formula	space group	case	theory	mean lattice thermal conductivity at 300 K by the Boltzmann equation in a learned potential [W/(m K)]	lattice thermal conductivity in its best direction at 300 K by the Boltzmann equation in a learned potential [W/(m K)]	lattice thermal conductivity in its worst direction at 300 K by the Boltzmann equation in a learned potential [W/(m K)]	ratio of the best direction's lattice thermal conductivity to the worst's at 300 K by the Boltzmann equation in a learned potential	mean lattice thermal conductivity with one isotope of each element at 300 K by the Boltzmann equation in a learned potential [W/(m K)]	mean width of the phonons, as a share of their frequency, at 300 K by the Boltzmann equation in a learned potential [%]
BiGa4AsTe4	P3m1, #156	temperature: 300	Boltzmann equation in PET-MAD (on a structure that the potential relaxed and DFT didn't)	13.50	20.00	0.40	54.67	14.10	0.6